formula	space group	method	result
Ag₂NiCl₆	Pnnm	r2SCAN+U	ΔE_hull 41 meV atom⁻¹; density of states at the Fermi energy 0.38 per eV per atom; unenhanced Sommerfeld coefficient γ 8.10 mJ/(mol K²); mass density 3.97 g/cc
TaCoNi₁₄	Amm2	r²SCAN	ΔE_hull 86 meV atom⁻¹; E_coh 4.87 eV/atom; density of states at the Fermi energy 1.16 per eV per atom; unenhanced Sommerfeld coefficient γ 43.7 mJ/(mol K²); mass density 10.05 g/cc; formation enthalpy with spin-orbit coupling -0.005 eV/atom